With DFT-r2SCAN, we obtain for titanium(IV) oxide(B) in C2/m, No. 12 (+0.75% shear strain between [001] and [010]) a lowest zone-center optical phonon frequency (negative if imaginary) of 126.2 1/cm, a one-third of the trace of the high-frequency dielectric tensor of 5.533 and a static refractive index n(0) averaged over directions of 2.352. In the lab, unstrained TiO2 (phase not stated) shows a refractive index of 2.7 (at 632 nm, 298 K). In the lab, unstrained TiO2 (rutile, P42/mnm) shows an electronic permittivity of 7.37 (weighted mean over directions).